{"formula": "CFN", "sg": "I4mm, #107", "case": "at 4 GPa", "xc": "DD-RSH-CAM", "calculated E_g^dir [eV]": 11.30}
{"formula": "Bi2SSe2", "sg": "Pnma, #62", "case": "(010) facet, 6.1 Å film", "xc": "HSE12", "calculated E_g^dir [eV]": 2.330}
{"formula": "RuPSe", "sg": "P2_1/c, #14", "xc": "HSE", "calculated E_g^dir [eV]": 1.614}
{"formula": "Cd2TlLiF4Cl2", "sg": "I4mm, #107", "case": "at 1 GPa", "xc": "RS-DDH+SOC", "calculated E_g^dir [eV]": 5.785}